Within r²SCAN, VTe2 (space group Pa-3) (remark: doubtful: it includes the strain energy of another functional's geometry) is found to have an E − E_1T of -105.5 meV/atom.